Zn in Fm-3m was studied in r2SCAN meta-GGA, where its computed E_gap equals 0.00 eV. When Zn (P63/mmc) is measured, the band gap is 0 eV (a metal, no gap).

SrNi2Zn2 in I4/mmm, no. 139 was studied in r2SCAN meta-GGA, where its unscreened intraband plasma energy equals 4.29 eV, its minimum unscreened plasma energy over polarizations equals 3.77 eV, its energy of the lowest plasmon mode equals 11.27 eV, its quasi-static Q_LSPR (−ε_1/ε_2) at 633 nm equals 0.34, its α_s (opaque sample) equals 37 % and its visible light transmittance of a 10 nm film equals 24 %.

Within HISS, ScPb in Cmcm (remark: without LO-TO splitting) is found to have a highest-frequency Γ mode without LO–TO splitting of 214 cm⁻¹.

Within r2SCAN meta-GGA, a (11-20)-oriented surface of Ir3Se8 in R-3, no. 148 (terminated by IrSe2 over Se and, on the other side, terminated by Se over Se and Ir2Se2) is found to have a γ_avg of 0.81 J m⁻² and an isotropic part of the mean tensile surface stress of 0.7 N/m.

Within r²SCAN+SOC, n-type carriers in CH4LiO3P in P21/c, no. 14 is found to have a maximum power factor divided by relaxation time at 300 K of 3.2 ×10¹⁰ W/(m K² s), a maximum power factor divided by relaxation time at 600 K of 8.8 ×10¹⁰ W/(m K² s) and a maximum power factor divided by relaxation time at 900 K of 15 ×10¹⁰ W/(m K² s).

Y4Hf3Zr3O18 in Cm (at 2.5 GPa) was studied in r2SCAN meta-GGA, where its average volume per atom equals 13.9 A^3/atom.

Within r2SCAN meta-GGA, ordered Cs2Zn0.5Cd0.5SbH in Pm, no. 6 (-0.5% axial strain in the [001] direction) is found to have a computed lowest direct band-gap energy E_dir of 1.602 eV.

KBe2CrF8 in R-3 was studied in r²SCAN+SOC, where its orbital moment per Cr atom (M ∥ c) equals -0.026 Bohr magnetons and its orbital moment μ_L of Cr for spins parallel to the a axis equals -0.027 Bohr magnetons.

YCoP2 in I-4m2, no. 119 was studied in r2SCAN meta-GGA, where its frequency of the lowest Γ-point optical mode (negative values denote imaginary frequencies) equals 166.3 cm⁻¹.

Within r²SCAN+rVV10, a film of Ag(100) on ThCu2P2(0001) (remark: this method failed a lab check: work of separation) is found to have an interface separation energy of 1.50 J m⁻².

Within r²SCAN+rVV10, a-In–Zn–Ge–O (18.3 at.% In, 13 at.% Zn, 9.4 at.% Ge and 59.3 at.% O) (remark: a learned potential made the glass) is found to have a 300 K min. thermal conductivity (Cahill-Pohl) of 0.88 W/(m K), a Cahill-Pohl lower limit to the thermal conductivity at high T of 0.98 W/(m K), a longitudinal speed of sound of 4.81 km s⁻¹ and a shear sound velocity of 2.43 km s⁻¹.

Within r²SCAN+rVV10, NaEuHgSb in F-43m, no. 216 is found to have an electron effective mass for density of states calculations of 0.90 mₑ, a CB effective density of states at 300 K of 2.2e+19 per cm³, an energy of the next same-spin conduction band above the lowest conduction band of 0.45 eV, a spin splitting between the conduction band edges of 0.24 eV, a hole effective mass of 0.55 mₑ and an effective hole mass for density of states calculations of 3.4 mₑ.

LaCuSn in F-43m, no. 216 was studied in r2SCAN meta-GGA, where its ⟨V_Bader⟩(La) equals 23.3 Å³, its ⟨V_Bader⟩(Cu) equals 19.1 Å³ and its ⟨V_Bader⟩(Sn) equals 33.8 Å³.

Ba2MgBi2 in Cmc21, no. 36 was studied in r²SCAN+SOC (remark: The undoped crystal's own electrons and holes change the coefficient by 10 μV/K or more up to 10¹⁸ per cm³ at 600 K and up to 10¹⁹ at 900 K, and the second set's often at heavier doping and lower temperature too. Those values hang on the gap, and on giving electrons and holes the same relaxation time. r2SCAN usually makes a gap too narrow. HSE06 gives these bands a gap of 0.47 eV), where its undoped Seebeck coefficient at 300 K equals -144 μV K⁻¹, its undoped Seebeck coefficient at 600 K equals -101 μV K⁻¹ and its undoped Seebeck coefficient at 900 K equals -74 μV K⁻¹.

Within DFT (PBEsol), BeAg2SnTe4 in I-42m, no. 121 is found to have an average volume per atom of 29.4 A^3/atom.

Within r²SCAN+rVV10, a film of Ni3B(001) on TiO(201) is found to have an interface separation energy of 3.79 J m⁻², a minimum atom–atom distance between film and substrate of 1.89 Å and a work function of Ni3B minus that of TiO of 2.08 eV.

Within HSE06+SOC, a neutral I vacancy defect in TlMnSbI6 in P312, no. 149 (periodic cell with 27 atoms) (remark: doubtful) is found to have a net spin magnetization integrated over the cell of 15.97 Bohr magnetons.

AcH3F6 in R3m, no. 160 was studied in r²SCAN+SOC, where its valence-band spin splitting equals 0.00 meV and its spin-orbit-induced spin splitting in the conduction band equals 0.00 meV.

C14H6AgN7O3 in Cm, no. 8 was studied in r²SCAN+SOC, where its equilibrium electron-hole pair density of the undoped crystal at 900 K equals 6.1e+16 per cm³.

BiInF6 in R-3, no. 148 was studied in GAM (remark: doubtful: it relaxed to a cell whose proportions differ from the given one's by over 8%), where its heat of formation equals -2.64 eV/atom.

Within r2SCAN meta-GGA, SrRhC2 in Amm2 is found to have a Fermi-level DOS projected onto Sr 4d orbitals (per eV per Sr atom) of 0.090, a Fermi-level DOS projected onto Rh 4d orbitals (per eV per Rh atom) of 0.43 and a Fermi-level DOS projected onto C 2p orbitals (per eV per C atom) of 0.12.

Within r²SCAN with HSE06 band edges, In at the Zn position in zinc sulfide in P3m1, no. 156 (1b site at fractional coordinates 1/3, 2/3, 0.38, optimal growth conditions for forming this defect) (remark: further charges may be stable) is found to have a formation energy (E_F = E_g/2) of 0.16 eV.

Within MACE-MPA-0 (machine-learned potential), Ti4CoCu in P4/mmm, no. 123 is found to have an elastic constant C44 of 76.58 GPa, a VRH Poisson's ratio of 0.342, a longitudinal sound speed in the polycrystalline material of 6.269 km s⁻¹, a polycrystalline shear wave velocity of 3.069 km s⁻¹ and a θ_D from elastic constants of 416.4 K.

HfPd2Zn in Pmmn, no. 59 was studied in r2SCAN meta-GGA, where its density of states at the Fermi level equals 0.47 per eV per atom.

A (10-10)-oriented surface of Hf3Zr3AuSb2 in P-62m, no. 189 (6.7 Å thick film) was studied in r²SCAN+SOC, where its vacuum work function equals 3.99 eV.

Within DFT (PBEsol), In3P2As in Imm2, no. 44 (remark: doubtful: the gap is so narrow that the bands may be inverted) is found to have an electron band mass of 0.02 mₑ.

La8SiBi5 in I-4 was studied in r²SCAN+rVV10, where its 5d orbital population per La atom (occupied states) equals 2.1, its occupied La 5d band center relative to the Fermi level equals -2.01 eV, its 4f orbital population per La atom (occupied states) equals 0.1, its occupied La 4f band center relative to the Fermi level equals -1.57 eV, its 3p orbital population per Si atom (occupied states) equals 3.0 and its occupied Si 3p band center relative to the Fermi level equals -1.66 eV.

double perovskite La2MgZrO6 was studied in r2SCAN meta-GGA, where its rms atomic displacement of lanthanum per Cartesian direction at 298 K equals 0.074 Å, its rms atomic displacement of magnesium per Cartesian direction at 298 K equals 0.070 Å, its rms atomic displacement of zirconium per Cartesian direction at 298 K equals 0.061 Å and its rms atomic displacement of oxygen per Cartesian direction at 298 K equals 0.085 Å.

Within r²SCAN+U, Mn12O7F17 in P1, no. 1 is found to have an electron effective mass for density of states calculations of 8.4 mₑ, a CB effective density of states at 300 K of 6.1e+20 per cm³, an energy of the next same-spin conduction band above the lowest conduction band of 0.15 eV, a hole effective mass of 8.9 mₑ, an effective hole mass for density of states calculations of 8.3 mₑ and an effective valence band density of states (300 K) of 6e+20 per cm³.

A (210)-oriented surface of ordered In0.25Al0.75Sb in P-43m, no. 215 (terminated by Sb over InAl, from the bulk band edges) was studied in HSE06 hybrid DFT, where its VBM depth below vacuum equals 4.70 eV.

KInF2Cl2 in P4/mmm, no. 123 was studied in r2SCAN meta-GGA, where its computed lowest direct band-gap energy E_dir equals 4.219 eV.

Within r²SCAN+SOC, Sc4InGeC2 in P-6m2, no. 187 is found to have a density of states within about 0.2 eV of the Fermi energy of 0.330 states/eV per atom.